Calculated properties

## W2Ta3Na13Se20(20-3) surface (Cc)
r2SCAN+rVV10 results
remark: may be polar
surface energy γ: 0.34 J/m2

## CaLa2Cu6 (P6/mmm), (0001) surface
r2SCAN results
surface energy γ: 1.08 J/m2

## TaMg2N3(010) surface (C2/m), 4.6 Å slab
HISS+SOC results
remark: doubtful: it includes the strain energy of another functional's geometry
surface energy γ: 4.04 J/m2

## jeppeite (Ti6K2O13) (C2/m), (100) surface plane, outermost layer a half layer of O, subsurface K
r2SCAN results
surface energy γ: 0.71 J/m2